We ran r2SCAN+rVV10 on Ba2Eu2Sb2O [I4/mmm, No. 139] and found that its principal EFG component Vzz at the Ba site is 0.68 ×10²¹ V/m², its Ba quadrupolar asymmetry parameter ηQ is 0.00, its Ba quadrupolar coupling constant CQ (absolute value) is 3.86 MHz, its max. NQR freq. (Ba) is 1.93 MHz, its principal EFG component Vzz at the Eu site is -19.3 ×10²¹ V/m² and its Eu quadrupolar asymmetry parameter ηQ is 0.06. When Ba2LaGaTe5 [Cmc21, No. 36] is calculated with r2SCAN+rVV10, the principal EFG component Vzz at the La site is 1.15 ×10²¹ V/m², the La quadrupolar asymmetry parameter ηQ is 0.56, the La quadrupolar coupling constant CQ (absolute value) is 5.71 MHz, the max. NQR freq. (La) is 1.18 MHz, the principal EFG component Vzz at the Ga site is -4.13 ×10²¹ V/m² and the Ga quadrupolar asymmetry parameter ηQ is 0.06. We ran r2SCAN+rVV10 on CuC3H6S3I [P-1, No. 2] and found that its principal EFG component Vzz at the Cu site is -3.25 ×10²¹ V/m², its Cu quadrupolar asymmetry parameter ηQ is 0.07, its Cu quadrupolar coupling constant CQ (absolute value) is 17.3 MHz, its max. NQR freq. (Cu) is 8.65 MHz, its principal EFG component Vzz at the I site is -22.7 ×10²¹ V/m² and its I quadrupolar asymmetry parameter ηQ is 0.68. We ran r2SCAN+rVV10 on Tl3AlCl6 [Cmc21, No. 36] and found that its principal EFG component Vzz at the Al site is 0.61 ×10²¹ V/m², its Al quadrupolar asymmetry parameter ηQ is 0.86, its Al quadrupolar coupling constant CQ (absolute value) is 2.16 MHz and its max. NQR freq. (Al) is 0.586 MHz. We ran DFT (r2SCAN) on AgScSeS [Cm, No. 8] and found that its principal EFG component Vzz at the Ag site is 4.89 ×10²¹ V/m², its Ag quadrupolar asymmetry parameter ηQ is 0.23, its principal EFG component Vzz at the Sc site is -0.199 ×10²¹ V/m², its Sc quadrupolar asymmetry parameter ηQ is 0.96, its Sc quadrupolar coupling constant CQ (absolute value) is 1.06 MHz and its max. NQR freq. (Sc) is 0.204 MHz. We ran DFT (r2SCAN) on Zn2SnTa2O8 [C2/c] and found that its principal EFG component Vzz at the Zn site is 7.36 ×10²¹ V/m², its Zn quadrupolar asymmetry parameter ηQ is 0.22, its Zn quadrupolar coupling constant CQ (absolute value) is 21.7 MHz, its max. NQR freq. (Zn) is 6.45 MHz, its principal EFG component Vzz at the Sn site is 1.96 ×10²¹ V/m² and its Sn quadrupolar asymmetry parameter ηQ is 0.16. We ran DFT (r2SCAN) on Mn4AuAlC2 [P-6m2] and found that its principal EFG component Vzz at the Al site is -2.75 ×10²¹ V/m², its Al quadrupolar asymmetry parameter ηQ is 0.00, its Al quadrupolar coupling constant CQ (absolute value) is 9.75 MHz, its max. NQR freq. (Al) is 2.92 MHz, its principal EFG component Vzz at the C site is 0.40 ×10²¹ V/m² and its C quadrupolar asymmetry parameter ηQ is 0.00. When Ca2RhZn3 [R-3m, No. 166] is calculated with DFT (r2SCAN), the principal EFG component Vzz at the Ca site is 1.21 ×10²¹ V/m², the Ca quadrupolar asymmetry parameter ηQ is 0.00, the Ca quadrupolar coupling constant CQ (absolute value) is 1.19 MHz, the max. NQR freq. (Ca) is 0.256 MHz, the principal EFG component Vzz at the Rh site is -2.81 ×10²¹ V/m² and the Rh quadrupolar asymmetry parameter ηQ is 0.00. We ran DFT (r2SCAN) on Y6Mg23As [Fm-3m, No. 225] and found that its principal EFG component Vzz at the Y site is -0.08 ×10²¹ V/m², its Y quadrupolar asymmetry parameter ηQ is 0.00 and its principal EFG component Vzz at the As site is 0.00 ×10²¹ V/m². We ran DFT (r2SCAN) on Sc2FeRh5B2 [P4/mbm, No. 127] and found that its principal EFG component Vzz at the B site is 0.21 ×10²¹ V/m², its B quadrupolar asymmetry parameter ηQ is 0.88, its B quadrupolar coupling constant CQ (absolute value) is 0.205 MHz and its max. NQR freq. (B) is 0.115 MHz. We ran DFT (r2SCAN) on FeRu2Rh9 [P4/mmm, No. 123] and found that its principal EFG component Vzz at the Fe site is -0.52 ×10²¹ V/m², its Fe quadrupolar asymmetry parameter ηQ is 0.07, its principal EFG component Vzz at the Ru site is -0.82 ×10²¹ V/m², its Ru quadrupolar asymmetry parameter ηQ is 0.22, its Ru quadrupolar coupling constant CQ (absolute value) is 9.08 MHz and its max. NQR freq. (Ru) is 2.70 MHz. We ran DFT (r2SCAN) on Ta2FeB2 [Immm, No. 71] and found that its principal EFG component Vzz at the B site is 0.30 ×10²¹ V/m², its B quadrupolar asymmetry parameter ηQ is 0.71, its B quadrupolar coupling constant CQ (absolute value) is 0.296 MHz and its max. NQR freq. (B) is 0.160 MHz. We ran DFT (r2SCAN) on CaMg14Al [Amm2] and found that its principal EFG component Vzz at the Ca site is 1.15 ×10²¹ V/m², its Ca quadrupolar asymmetry parameter ηQ is 0.77, its Ca quadrupolar coupling constant CQ (absolute value) is 1.13 MHz, its max. NQR freq. (Ca) is 0.227 MHz, its principal EFG component Vzz at the Al site is -1.91 ×10²¹ V/m² and its Al quadrupolar asymmetry parameter ηQ is 0.00. When BaLa2(Te3O8)(TeO3)2 [C2/c, No. 15] is calculated with DFT (r2SCAN), the principal EFG component Vzz at the Ba site is -10.3 ×10²¹ V/m², the Ba quadrupolar asymmetry parameter ηQ is 0.62, the Ba quadrupolar coupling constant CQ (absolute value) is 58.8 MHz, the max. NQR freq. (Ba) is 31.2 MHz, the principal EFG component Vzz at the La site is 4.19 ×10²¹ V/m² and the La quadrupolar asymmetry parameter ηQ is 0.96. When La2NiCu3Ge4 [P-4m2, No. 115] is calculated with DFT (r2SCAN), the principal EFG component Vzz at the La site is 3.16 ×10²¹ V/m², the La quadrupolar asymmetry parameter ηQ is 0.44, the La quadrupolar coupling constant CQ (absolute value) is 15.8 MHz, the max. NQR freq. (La) is 3.31 MHz, the principal EFG component Vzz at the Ni site is -0.53 ×10²¹ V/m² and the Ni quadrupolar asymmetry parameter ηQ is 0.00. We ran DFT (r2SCAN) on YScTa2Ge2 [P4mm] and found that its principal EFG component Vzz at the Y site is -5.47 ×10²¹ V/m², its Y quadrupolar asymmetry parameter ηQ is 0.00, its principal EFG component Vzz at the Sc site is -1.95 ×10²¹ V/m², its Sc quadrupolar asymmetry parameter ηQ is 0.00, its Sc quadrupolar coupling constant CQ (absolute value) is 10.4 MHz and its max. NQR freq. (Sc) is 2.22 MHz. When Sr2AgAu4Si3 [P-4m2, No. 115] is calculated with DFT (r2SCAN), the principal EFG component Vzz at the Sr site is 1.30 ×10²¹ V/m², the Sr quadrupolar asymmetry parameter ηQ is 0.86, the Sr quadrupolar coupling constant CQ (absolute value) is 9.57 MHz, the max. NQR freq. (Sr) is 1.49 MHz, the principal EFG component Vzz at the Ag site is 7.44 ×10²¹ V/m² and the Ag quadrupolar asymmetry parameter ηQ is 0.00. When Cs2SrMgF6 [P4/mmm, No. 123] is calculated with DFT (r2SCAN), the principal EFG component Vzz at the Cs site is 0.034 ×10²¹ V/m², the Cs quadrupolar asymmetry parameter ηQ is 0.00, the Cs quadrupolar coupling constant CQ (absolute value) is 0.0028 MHz, the max. NQR freq. (Cs) is 0.0006 MHz, the principal EFG component Vzz at the Sr site is 9.39 ×10²¹ V/m² and the Sr quadrupolar asymmetry parameter ηQ is 0.00. We ran DFT (r2SCAN) on Ca2Au7Zn2 [C2/m] and found that its principal EFG component Vzz at the Ca site is 3.62 ×10²¹ V/m², its Ca quadrupolar asymmetry parameter ηQ is 0.16, its Ca quadrupolar coupling constant CQ (absolute value) is 3.57 MHz, its max. NQR freq. (Ca) is 0.764 MHz, its principal EFG component Vzz at the Zn site is 7.76 ×10²¹ V/m² and its Zn quadrupolar asymmetry parameter ηQ is 0.08. We ran DFT (r2SCAN) on MgW2Ir3 [P4/mmm, No. 123] and found that its principal EFG component Vzz at the Mg site is 0.13 ×10²¹ V/m², its Mg quadrupolar asymmetry parameter ηQ is 0.00, its Mg quadrupolar coupling constant CQ (absolute value) is 0.617 MHz, its max. NQR freq. (Mg) is 0.185 MHz, its principal EFG component Vzz at the W site is 3.82 ×10²¹ V/m² and its W quadrupolar asymmetry parameter ηQ is 0.00. We ran r2SCAN+U on Fe2TiO5 [Cmcm] and found that its principal EFG component Vzz at the Fe site is 4.44 ×10²¹ V/m², its Fe quadrupolar asymmetry parameter ηQ is 0.92, its principal EFG component Vzz at the Ti site is 2.26 ×10²¹ V/m², its Ti quadrupolar asymmetry parameter ηQ is 0.79, its Ti quadrupolar coupling constant CQ (absolute value) is 13.5 MHz and its max. NQR freq. (Ti) is 2.70 MHz. We ran DFT (r2SCAN) on Pd4Cu2Zn3 [P-3m1, No. 164] and found that its principal EFG component Vzz at the Cu site is 1.58 ×10²¹ V/m², its Cu quadrupolar asymmetry parameter ηQ is 0.00, its Cu quadrupolar coupling constant CQ (absolute value) is 8.40 MHz and its max. NQR freq. (Cu) is 4.20 MHz. When Li2CoI4 [I-42m, No. 121] is calculated with r2SCAN+U+rVV10, the principal EFG component Vzz at the Li site is 0.00 ×10²¹ V/m², the principal EFG component Vzz at the Co site is 0.77 ×10²¹ V/m², the Co quadrupolar asymmetry parameter ηQ is 0.00, the Co quadrupolar coupling constant CQ (absolute value) is 7.77 MHz, the max. NQR freq. (Co) is 1.67 MHz and the principal EFG component Vzz at the I site is 24.8 ×10²¹ V/m². We ran r2SCAN+rVV10 on Cs2Gd2Bi2S [I4/mmm] and found that its principal EFG component Vzz at the S site is 1.16 ×10²¹ V/m², its S quadrupolar asymmetry parameter ηQ is 0.00, its S quadrupolar coupling constant CQ (absolute value) is 1.94 MHz and its max. NQR freq. (S) is 0.971 MHz. When Ba6Bi2SbP [P21/c, No. 14] is calculated with r2SCAN+rVV10, the principal EFG component Vzz at the Bi site is -14.2 ×10²¹ V/m², the Bi quadrupolar asymmetry parameter ηQ is 0.50, the Bi quadrupolar coupling constant CQ (absolute value) is 145 MHz, the max. NQR freq. (Bi) is 23.6 MHz, the principal EFG component Vzz at the Sb site is 7.86 ×10²¹ V/m² and the Sb quadrupolar asymmetry parameter ηQ is 0.39. We ran DFT (r2SCAN) on Mg2Pd4AuTe [R-3m, No. 166] and found that its principal EFG component Vzz at the Mg site is 0.00 ×10²¹ V/m². When Mg4NiRh3 [R-3m, No. 166] is calculated with DFT (r2SCAN), the principal EFG component Vzz at the Ni site is 0.45 ×10²¹ V/m², the Ni quadrupolar asymmetry parameter ηQ is 0.00, the Ni quadrupolar coupling constant CQ (absolute value) is 1.75 MHz and the max. NQR freq. (Ni) is 0.875 MHz. We ran DFT (r2SCAN) on La2RuAuN [P4/mmm, No. 123] and found that its principal EFG component Vzz at the La site is -18.7 ×10²¹ V/m², its La quadrupolar asymmetry parameter ηQ is 0.48, its La quadrupolar coupling constant CQ (absolute value) is 92.9 MHz, its max. NQR freq. (La) is 19.4 MHz, its principal EFG component Vzz at the Ru site is -21.3 ×10²¹ V/m² and its Ru quadrupolar asymmetry parameter ηQ is 0.00. We ran DFT (r2SCAN) on Cs2TiGe3O9 [P63/m, No. 176] and found that its principal EFG component Vzz at the Cs site is 11.2 ×10²¹ V/m², its Cs quadrupolar asymmetry parameter ηQ is 0.00, its Cs quadrupolar coupling constant CQ (absolute value) is 0.931 MHz, its max. NQR freq. (Cs) is 0.200 MHz, its principal EFG component Vzz at the Ti site is -1.36 ×10²¹ V/m² and its Ti quadrupolar asymmetry parameter ηQ is 0.00. We ran DFT (r2SCAN) on Sc3NiAl3Ge2 [P-62m] and found that its principal EFG component Vzz at the Ge site is -7.31 ×10²¹ V/m², its Ge quadrupolar asymmetry parameter ηQ is 0.00, its Ge quadrupolar coupling constant CQ (absolute value) is 34.6 MHz and its max. NQR freq. (Ge) is 5.77 MHz. We ran r2SCAN+U on Ti2Sn(PO4)3 [R-3c, No. 167] and found that its principal EFG component Vzz at the P site is -0.38 ×10²¹ V/m² and its P quadrupolar asymmetry parameter ηQ is 0.99. When KTlAg2Br6 [R3] is calculated with r2SCAN+rVV10, the principal EFG component Vzz at the K site is 0.58 ×10²¹ V/m², the K quadrupolar asymmetry parameter ηQ is 0.00, the K quadrupolar coupling constant CQ (absolute value) is 0.842 MHz, the max. NQR freq. (K) is 0.421 MHz, the principal EFG component Vzz at the Tl site is -0.148 ×10²¹ V/m² and the Tl quadrupolar asymmetry parameter ηQ is 0.00.